[r2SCAN+U shifted to the HSE06 gap] ZnGa2VO6 [C2/c]: n∞ = 1.96, high-frequency relative permittivity = 3.84, index of refraction at 589 nm = 2.01, zero-frequency electronic birefringence Δn(0) = 0.189, double refraction for 589 nm light = 0.221, Abbe number = 23
[DFT (r2SCAN)] ScMnSi [P4/nmm]: modulus of rigidity (G) = 66.5 GPa, tensile modulus = 162 GPa, Poisson's ratio σ = 0.22, density = 4.24 g/cc, hydrostatic bulk modulus = 94.1 GPa, universal anisotropy index (5G_V/GR + KV/KR − 6) = 0.15; vs observed: ScMnSi (Fe2P type, P-62m): density 4.44 g/cm³ (X-ray density, X-ray diffraction)
[hybrid DFT (HSE06)] Pd7InSb2(100) [I4/mmm], film thickness 6.0 Å: average DOS within approximately ±0.2 eV of the Fermi level = 0.263 states/eV per atom
[r2SCAN+rVV10] HfMoO5 [P-1]: cell volume per atom = 12.0 Å³ per atom
[DFT (r2SCAN)] Y3Au7Ga4 [C2/m]: yttrium 4d density of states at the Fermi energy per eV per yttrium atom = 0.71, gold 5d density of states at the Fermi energy per eV per gold atom = 0.10, gallium 4s density of states at the Fermi energy per eV per gallium atom = 0.045, gallium 4p density of states at the Fermi energy per eV per gallium atom = 0.50
[r2SCAN+rVV10] Ba3InSe4Cl [I4/mcm]: principal EFG component Vzz at the Cl site = -1.20 ×10²¹ V/m², asymmetry parameter η of the Cl EFG tensor = 0.00, magnitude of CQ(Cl) = 2.37 MHz, highest NQR transition frequency for Cl = 1.18 MHz
[r2SCAN with spin–orbit coupling] MnFe6Ge6 [Immm]: magnetic anisotropy constant K = 0.76 MJ/m³, magneto-crystalline anisotropy energy E_MCA = 0.12 meV per magnetic atom, magnetocrystalline anisotropy field μ₀H_A = 1.7 T, hardness parameter κ = 0.86, upper limit of the energy product = 255 kJ/m³, spin part of the magnetisation = 1.13 T
[r2SCAN with HSE06 band edges] Li8N2Te [I4_1md], point defect N_Te: zero-phonon line for electron capture in charge state 0 = 2.60 eV, relaxation energy for electron capture in charge state 0 = 1.03 eV, vertical emission energy for radiative electron capture by the 0 state = 1.57 eV, FWHM at 300 K of the luminescence from electron capture by a centre of charge 0 = 0.59 eV
[DFT (r2SCAN)] Na2OsO5 [Cc]: bulk modulus = 32 GPa
[AM05] Ti4InAlC2 [P-6m2]: average DOS within approximately ±0.2 eV of the Fermi level = 0.320 states/eV per atom
[DFT (r2SCAN)] SnZrO3 [P4mm], -1% uniaxial strain along [110]: electron effective mass m* = 0.33 m0
[DFT (r2SCAN)] RhSn2(001) [Cmce], top layer a half layer of Sn, then Sn: workfunction = 4.49 eV
[r2SCAN+rVV10] cubic PtSn2(110)/orthorhombic Y3Ge4(001) stack: work of separation = 1.47 J m-2, shortest distance across the interface = 2.52 Å, ΔΦ (film relative to the substrate) = 1.46 eV
[DFT (r2SCAN)] Pd3Cu3Al2 [Pmmm]: L* (CIELAB colour) = 82, colour parameter a* = -1, b* = 6, chroma C* = 6
[DFT (r2SCAN)] HfNiIrGa [I-4m2]: Fermi-level density of states g(EF) in the presence of SOC = 0.30 per eV per atom
[BEEF-vdW] SrCuTeO6 [P-31c]: ΔEf = -1.31 eV atom⁻¹